Task: estimate the r2SCAN+rVV10 result for the Pd-Pt-Au-Bi compound Pd4Pt2Au3Bi (Imm2, #44).
Answer: unit-cell volume (40 atoms) 656.0 Å³ and volume per atom 16.40 Å³

Task: estimate the PET-MAD-S 1.6 (machine-learned potential) result for the magnesium zinc telluride MgZnTe2 (Pmc21, #26).
Answer: unit cell volume 248.4 Å³ and number of formula units Z 2

Task: estimate the DFT-PBEsol result for the Co-Cu-Al compound Co2Cu5Al (R-3m, #166).
Answer: unit-cell volume (hexagonal axes) 276.1 Å³ and number of atoms in the cell 24

Task: estimate the DFT-r2SCAN result for the Ta-Ru compound Ta5Ru (P4/mmm, #123).
Answer: unit-cell volume 103.1 Å³ and number of formula units Z 1

Task: estimate the DFT (LDA) result for InNiBi (F-43m).
Answer: volume of the unit cell (Z = 4) 249.4 Å³

Q: What does r2SCAN+rVV10 give for Ge2Ga2Te5 (P-3m1)?
A: The unit-cell volume (9 atoms) is 241.5 Å³ and the volume per atom is 26.83 Å³.

Q: What does r2SCAN+rVV10 give for NbO2F (P4/mmm)?
A: The unit cell volume is 60.40 Å³ and the number of formula units Z is 1.

Task: estimate the CHGNet 0.3.0 (machine-learned potential) result for the titanium tungsten oxide TiWO5 (I4mm, #107).
Answer: cell volume V 248.2 Å³ and number of atoms in the cell 14

Task: estimate the r2SCAN+rVV10 result for KP3I4 (P-1).
Answer: cell volume 555.8 Å³ and number of atoms in the cell 16

Q: What does DFT-PBE give for the Re-Ni compound ReNi (P-6m2, #187)?
A: The unit-cell volume (Z = 1) is 26.14 Å³ and the volume per atom is 13.07 Å³.

Q: What does DFT-r2SCAN give for IrSiP (Pmn21, #31)?
A: The cell volume (6 atoms) is 90.96 Å³.

Q: What does r2SCAN+rVV10 give for HfNAt (Pmmn, #59)?
A: The volume of the unit cell is 148.5 Å³, the number of atoms in the cell is 6 and the volume per atom is 24.75 Å³.

Task: estimate the DFT-PBEsol result for CoRhH6 (R-3).
Answer: unit cell volume (hexagonal axes) 138.9 Å³, number of atoms in the cell 24 and volume per atom 5.789 Å³

Task: estimate the DFT-PBEsol result for zinc-blende aluminum antimonide.
Answer: volume of the conventional unit cell (8 atoms) 234.7 Å³

Q: What does DFT-r2SCAN give for scheelite-type calcium molybdate (I41/a, #88)?
A: The unit-cell volume (24 atoms) is 311.0 Å³.

Task: estimate the PET-OMAD-S (machine-learned potential) result for the Zr-Al-In compound Zr4AlIn (P-6m2, #187).
Answer: conventional cell volume 124.9 Å³ and number of atoms in the cell 6

Task: estimate the MS-B86bl result for NiPdSe2 (Pnnm).
Answer: unit cell volume 134.7 Å³, number of atoms in the cell 8 and volume per atom 16.83 Å³

Task: estimate the mBEEF result for HgIn2Se4 (P-42m).
Answer: cell volume (7 atoms) 212.4 Å³

Task: estimate the DFT-r2SCAN result for the La-Mg-In compound LaMg6In2 (P4/mmm, #123).
Answer: unit-cell volume 223.4 Å³, number of atoms in the cell 9 and volume per atom 24.82 Å³

Q: What does DFT-PBE give for HfGeN2 (P4/mmm, #123)?
A: The unit cell volume is 47.95 Å³ and the number of formula units Z is 1.

Task: estimate the GFN1-xTB (tight binding) result for titanium disulfide (P-3m1, #164) (remark: doubtful: it relaxed to a cell whose proportions differ from the given one's by over 8%).
Answer: volume of the unit cell (3 atoms) 51.95 Å³

Task: estimate the DFT-r2SCAN result for hafnium disulfide (P21/c, #14).
Answer: conventional cell volume (12 atoms) 242.7 Å³

Q: What does r2SCAN+SOC give for Ti4CAs2N (P-3m1, #164)?
A: The conventional cell volume is 104.4 Å³ and the number of atoms in the cell is 8.

Task: estimate the DFT-r2SCAN result for the gold indium oxide Au3InO6 (C2/m, #12).
Answer: cell volume 273.6 Å³ and number of formula units Z 2